Computed values

r2SCAN gives Li2TeO4 (P4122) a r2SCAN gap without the coupling of 3.26 eV.

r2SCAN gives AuBa2O4Sc (P4/mmm) a r2SCAN gap without the coupling of 2.22 eV.